We ran r2SCAN+rVV10 on Sr2InN (P21/m, no. 11) and found that its V_zz(N) is 0.99 ×10²¹ V/m², its N quadrupolar coupling constant C_Q (absolute value) is 0.488 MHz and its highest nuclear quadrupole resonance frequency of nitrogen is 0.384 MHz.